fluorite cadmium fluoride by DFT-r2SCAN -> unit cell volume 156.5 Å³, number of atoms in the cell 12
TlKS (P3m1) by r2SCAN0 -> volume of the conventional unit cell (3 atoms) 95.15 Å³
RhVMo2 (P4/mmm) by DFT-PBEsol -> unit cell volume 57.14 Å³, number of atoms in the cell 4
hcp Re (P63/mmc) by PBEsol, at 300 K with vibrations, on the crystal relaxed again in that -> volume of the unit cell 29.26 Å³, number of atoms in the cell 2
ordered Hf0.75Zr0.25O2 (P-4m2) by DFT (LDA) -> volume of the conventional unit cell (12 atoms) 127.2 Å³
NiCaC (P42/mmc) by DFT-r2SCAN -> conventional cell volume 94.56 Å³, number of formula units Z 2, volume per atom 15.76 Å³
ZnHg3S2Se2 (Cmm2) by PET-OMAD-S (machine-learned potential) -> unit cell volume 404.3 Å³, number of formula units Z 2, volume per atom 25.27 Å³
InLuK2O4 (P2/m) by optB88-vdW -> conventional cell volume 121.4 Å³, number of formula units Z 1
Heusler AlMn2V (Fm-3m) by DFT-PBEsol (remark: doubtful) -> unit cell volume 189.3 Å³, number of formula units Z 4
AlGa6Sb7 (R3m) by PET-MAD-S 1.6 (machine-learned potential) -> volume of the conventional unit cell (hexagonal axes) 1218 Å³, number of atoms in the cell 42
AuAgO2 (P21/m) by rev-vdW-DF2 -> unit cell volume (Z = 4) 232.7 Å³
germanium diselenide (I-42d) by DFT-HSE06 -> cell volume (Z = 4) 342.5 Å³
BeBO3 (P21/c) by DFT-r2SCAN -> unit-cell volume 210.0 Å³, number of formula units Z 4
AuF (I4/mmm) by DFT (LDA) -> conventional cell volume (8 atoms) 115.8 Å³
KTlI2 (R3m) by SG4 -> cell volume V (hexagonal axes) 516.8 Å³, number of atoms in the cell 12
zinc-blende InSb (F-43m) by SevenNet-0 (machine-learned potential) -> unit cell volume 292.1 Å³, number of atoms in the cell 8, volume per atom 36.51 Å³
Hg2F (P-3m1) by DFT-PBEsol -> cell volume (3 atoms) 54.86 Å³, volume per atom 18.29 Å³
YPd2AlGa2 (P-3m1) by optB88-vdW -> unit cell volume 107.5 Å³, number of formula units Z 1, volume per atom 17.92 Å³
UIrSb (F-43m) by DFT-r2SCAN -> conventional cell volume 285.2 Å³, number of formula units Z 4
Rb2PI5 (I4mm) by DFT-PBEsol -> unit cell volume (Z = 2) 684.9 Å³, volume per atom 42.81 Å³
Bi4Ga4CdTe (R3m) by r2SCAN+D3(BJ)-ATM -> cell volume (hexagonal axes, 30 atoms) 967.0 Å³, volume per atom 32.23 Å³
Zn2CdSeTe2 (P2) by Stillinger-Weber (force field) (remark: doubtful: it relaxed to a cell whose proportions differ from the given one's by over 8%) -> volume of the conventional unit cell (6 atoms) 158.9 Å³
Cd4ZnTe5 (Imm2) by DFT-r2SCAN -> unit-cell volume 676.3 Å³, number of atoms in the cell 20
WTiK2N4 (I-4) by DFT-r2SCAN -> volume of the unit cell (Z = 2) 277.8 Å³
ScRh6Si4 (P-6m2) by DFT-r2SCAN -> unit cell volume (Z = 1) 154.7 Å³
BiCoS (Pmn21) by mBEEF -> volume of the conventional unit cell 108.1 Å³, number of atoms in the cell 6
Mg3HgCdSe5 (Cm) by DFT-PBEsol -> conventional cell volume 542.9 Å³, number of formula units Z 2
strontium metaantimonate (C2/m) by vdW-DF2 -> conventional cell volume 302.0 Å³, number of formula units Z 2
rutile tin dioxide (P42/mnm) by DFT-PBEsol -> cell volume V 72.69 Å³, number of formula units Z 2
CsZnBiF6 (P312) by HISS -> unit cell volume (Z = 1) 190.1 Å³, volume per atom 21.13 Å³
Tl6PoO12 (R-3) by DFT-r2SCAN -> volume of the conventional unit cell (hexagonal axes, Z = 3) 798.0 Å³, volume per atom 14.00 Å³
siderite (FeCO3) (R-3c) by DFT-r2SCAN (remark: not the ground state) -> cell volume (hexagonal axes, 30 atoms) 287.7 Å³, volume per atom 9.588 Å³